Calculated properties

Q: What does DFT-r2SCAN give for the Sc-Hf-Rh compound ScHf2Rh (space group Immm, no. 71)?
A: The electronic density of states N(EF) with SO coupling is 0.63 per eV per atom and the E_coh (SOC) is 5.80 eV per atom.

Task: estimate the r2SCAN+rVV10 result for LaIn2Bi3 (space group Cmmm).
Answer: electronic density of states N(EF) with SO coupling 0.42 per eV per atom